ordered Hf1.5Ti0.5Ir3 (Amm2, orthorhombic) was studied in PBEsol+DMFT, where its electronic heat capacity coefficient γ equals 8.735 mJ/(mol K²). Within DFT-r2SCAN, CdSeO4·H2O (P21/c, monoclinic) is found to have an isochoric heat capacity (50 K) of 33.3 J/(mol K), an isochoric heat capacity (100 K) of 69.3 J/(mol K), an isochoric heat capacity (200 K) of 114.3 J/(mol K), an isochoric heat capacity (298 K) of 142.2 J/(mol K), an isochoric heat capacity (600 K) of 181.8 J/(mol K) and an isochoric heat capacity (1000 K) of 199.8 J/(mol K). Within DFT-r2SCAN, Ni0.44Pt0.31P0.25 amorphous alloy (remark: a learned potential made the glass) is found to have a states at Fermi level of 0.52 per eV per atom and a bare Sommerfeld coefficient of 1.4 ×10⁻⁴ k_B/K per atom. Within r2SCAN+rVV10, 57.9HfO2·16.4Al2O3·9.4La2O3·16.4ZrO2 glass (remark: a learned potential made the glass) is found to have a vibrational entropy at 300 K of 2.31 k_B per atom and a zero-point energy of 70.6 meV/atom. Within r2SCAN+rVV10, amorphous silicon boron oxynitride (B/(Si+B) = 0.22, N/(N+O) = 0.36) (remark: a learned potential made the glass) is found to have a vibrational entropy at 300 K of 1.43 k_B per atom and a zero-point energy of 113 meV/atom. Within DFT-r2SCAN, Al4Mn2Sc (I4/mmm, tetragonal) is found to have an energy above hull of 57 meV/atom, a cohesive energy of 3.91 eV/atom, a states at Fermi level of 0.51 per eV per atom, an unenhanced Sommerfeld coefficient of 8.47 mJ/(mol K²) and a density of 3.98 g/cm³. Within DFT-r2SCAN, La2NiAu (P21/m) is found to have an energy above hull of 30 meV/atom, a cohesive energy of 4.54 eV/atom, a states at Fermi level of 0.79 per eV per atom, an unenhanced Sommerfeld coefficient of 7.44 mJ/(mol K²), a density of 8.69 g/cm³ and a formation energy with spin-orbit coupling of -0.572 eV/atom. Within DFT-r2SCAN, VTa3C2As2 (P3m1, trigonal) is found to have an energy above hull of 25 meV/atom, a cohesive energy of 6.84 eV/atom, a states at Fermi level of 0.37 per eV per atom, an unenhanced Sommerfeld coefficient of 6.88 mJ/(mol K²), a density of 11.7 g/cm³ and a formation energy with spin-orbit coupling of -0.643 eV/atom. ordered Ni2Ge0.5Si0.5 (P4/mmm, tetragonal) was studied in PBEsol+DMFT, where its electronic heat capacity coefficient γ equals 3.315 mJ/(mol K²). Nb4WRh (P2/m) was studied in DFT-r2SCAN, where its energy above hull equals 44 meV/atom, its cohesive energy equals 6.71 eV/atom, its states at Fermi level equals 0.75 per eV per atom, its unenhanced Sommerfeld coefficient equals 10.56 mJ/(mol K²), its density equals 10.8 g/cm³ and its formation energy with spin-orbit coupling equals -0.181 eV/atom. Al2Co3V (P4/mmm, tetragonal) was studied in PBEsol+DMFT, where its electronic heat capacity coefficient γ equals 33.768 mJ/(mol K²). Within harmonic phonons (r2SCAN+U, with PBEsol+U's Born charges), popovite (Cu5O10As2) is found to have a ratio of the lowest phonon gap's upper edge to its lower (1 if there is no gap) by r2SCAN+U of 1.03, a zero-point energy by r2SCAN+U of 68.6 meV per atom, a vibrational entropy at 298 K by r2SCAN+U of 350 J/(mol K) and a harmonic heat capacity at 298 K by r2SCAN+U of 318 J/(mol K).